Simulation summary

When O5SiW (space group C2/c) is calculated with r²SCAN, the cohesive energy with SOC is 6.33 eV/atom. When La2N4W (space group Fddd) is calculated with r²SCAN, the cohesive energy with SOC is 6.33 eV/atom. We ran r²SCAN on Sc2HfSi2 (space group P4/mbm) and found that its cohesive energy with SOC is 5.40 eV/atom. When NaS2Ta (space group P63/mmc) is calculated with r²SCAN, the cohesive energy with SOC is 4.98 eV/atom. When K3La3O8Pt (space group R-3m) is calculated with r²SCAN, the cohesive energy with SOC is 5.20 eV/atom. We ran r²SCAN on KOs(PO4)2 (space group R-3) and found that its cohesive energy with SOC is 5.18 eV/atom. We ran r²SCAN on Cu2IrO6Zn (space group R3) and found that its cohesive energy with SOC is 4.15 eV/atom. We ran r²SCAN on KO8P2Pt (space group P-3) and found that its cohesive energy with SOC is 4.76 eV/atom. We ran r²SCAN on CuHfNaS3 (space group P21/m) and found that its cohesive energy with SOC is 4.70 eV/atom. We ran r²SCAN on CuF6Hf (space group Fm-3m) and found that its cohesive energy with SOC is 5.08 eV/atom. When LaHf2F11 (space group Ibam) is calculated with r²SCAN, the cohesive energy with SOC is 6.01 eV/atom. When NiPt2S4 (space group Fd-3m) is calculated with r²SCAN, the cohesive energy with SOC is 4.25 eV/atom.